## La2MgTiO6 (P21/c)
MS2 results
cell volume (Z = 2): 241.4 Å³

## As8GeHg2Mg2Pb3 (C2)
DFT-PBEsol results
cell volume (32 atoms): 903.1 Å³
volume per atom: 28.22 Å³

## RhAl7 (P4/mmm)
DFT-r2SCAN results
cell volume (8 atoms): 121.1 Å³

## α-tin
DFT-r2SCAN results
cell volume (8 atoms): 282.9 Å³